Sc₄Pd₃Pt₂ (C2/m, monoclinic) / r2SCAN / permittivity at 633 nm (ε1): -2.2 / permittivity at 633 nm (ε2): 13
ZnTe0.622Se0.378 (F-43m), random alloy / r2SCAN+rVV10 / energy of formation: -0.63 eV per atom
Ta₃AlC₂ (P6₃/mmc, hexagonal) / r2SCAN / mean Bader charge (Ta): 1.33 e / mean Bader charge (Al): -0.07 e / mean Bader charge (C): -1.97 e
YPd5P2 (Immm) / r2SCAN / electrons per atom (filled shells, Y 4d): 1.9 / band centre from the Fermi level (filled shells, Y 4d): -2.93 eV / electrons per atom (filled shells, Pd 4d): 9.2 / band centre from the Fermi level (filled shells, Pd 4d): -3.43 eV / electrons per atom (filled shells, P 3p): 3.6 / band centre from the Fermi level (filled shells, P 3p): -4.91 eV
LaAgTa₂O₇ (I4̄m2, tetragonal) / r2SCAN / mean Bader charge (Ag): 0.73 e / mean Bader charge (La): 2.20 e / mean Bader charge (Ta): 2.98 e / mean Bader charge (O): -1.27 e
Sc₃Zn₃Al (Imm2, orthorhombic) / r2SCAN (remark: metallic, and in good metals electrons carry most of the heat) / bulk over shear modulus: 1.49 / longitudinal sound speed: 5.79 km/s / transverse sound speed: 3.45 km/s / mean sound speed: 3.82 km/s / Debye temperature: 430 K / minimum lattice thermal conductivity: 1.0 W/(m K)
Zr4Ga3 (P6/mmm) / r2SCAN / resistivity times mean free path along worst axis: 26.4 ×10⁻¹⁶ Ω m²
K₃InBr₄ (I4/mmm, tetragonal) / r2SCAN+SOC / r2SCAN gap with the coupling: 2.53 eV